Calculated properties

DFT-r2SCAN run on tetragonal InTe (I4/mcm), -2.4% equibiaxial strain in (100) finished: lattice constant c = 7.035 Å, density = 6.207 g/cm³, mean distance to the nearest neighbour = 2.994 Å, shortest distance from Te to its first shell of neighbours = 2.819 Å, longest distance from Te to its first shell of neighbours = 2.819 Å, strain normal to the (100) plane = 2.176 %; vs lab value: unstrained InTe (B37, I4/mcm): a = 8.444, c = 7.136 Å; unstrained InTe (I4/mcm): density 6.29 g/cm³ (298 K)
DFT-r2SCAN run on La₄Ag₂PbGa (R3̄m), +2.4% [112̄0] uniaxial strain finished: lattice constant c = 26.60 Å, density = 7.516 g/cm³, mean distance to the nearest neighbour = 3.241 Å, shortest distance from Ag to its first shell of neighbours = 3.238 Å, longest distance from Ag to its first shell of neighbours = 3.913 Å, mean transverse strain = -0.908 %